First-principles data

Within r2SCAN+rVV10, CoPdSe4 [P2/m] is found to have a resistivity times mean free path along worst axis of 41.0 ×10⁻¹⁶ Ω m². Nb5Rh4Au [P4/mmm] was studied in r2SCAN meta-GGA, where its resistivity times mean free path along worst axis equals 12.0 ×10⁻¹⁶ Ω m². Within r2SCAN meta-GGA, BDy5Ge3 [P6_3/mcm] is found to have a resistivity times mean free path along worst axis of 46.5 ×10⁻¹⁶ Ω m². Cr2MnV [I4/mmm] was studied in r2SCAN meta-GGA, where its resistivity times mean free path along worst axis equals 32.2 ×10⁻¹⁶ Ω m² and its spin polarisation of current equals 45 %. Ru2Y2Zn3 [C2/m] was studied in r2SCAN meta-GGA, where its resistivity times mean free path along worst axis equals 21.7 ×10⁻¹⁶ Ω m². AlCu2SrZn [Imm2] was studied in r2SCAN meta-GGA, where its resistivity times mean free path along worst axis equals 21.0 ×10⁻¹⁶ Ω m². Within r2SCAN meta-GGA, Au3Ba6F [Cmc2_1] is found to have a resistivity times mean free path along worst axis of 53.6 ×10⁻¹⁶ Ω m². Within r2SCAN meta-GGA, Al24Pd9Sc4 [P-1] is found to have a resistivity times mean free path along worst axis of 51.8 ×10⁻¹⁶ Ω m². Ti2Te2S [P21/m] was studied in r2SCAN meta-GGA, where its resistivity times mean free path along worst axis equals 266 ×10⁻¹⁶ Ω m² and its spin polarisation of current equals -21 %. ScGe2 (scandium digermanide) [Cmcm] was studied in r2SCAN meta-GGA, where its resistivity times mean free path along worst axis equals 20.0 ×10⁻¹⁶ Ω m². Within r2SCAN meta-GGA, Mg8Ga3Ge2 [Cmmm] is found to have a resistivity times mean free path along worst axis of 110 ×10⁻¹⁶ Ω m². Sb3Zr5 [P6_3/mcm] was studied in r2SCAN meta-GGA, where its resistivity times mean free path along worst axis equals 33.7 ×10⁻¹⁶ Ω m² and its spin polarisation of current equals -20 %.